DFT results

Calculations on ordered Ta0.5Nb0.5W4Mo (Cm) with HSE12s+SOC yield a cell volume of 384.5 Å³ and a number of atoms in the cell of 24.

With r2SCAN, we obtain for Zr4N3 (I4/mmm) a volume of the conventional unit cell of 193.9 Å³, a number of atoms in the cell of 14 and a volume per atom of 13.85 Å³.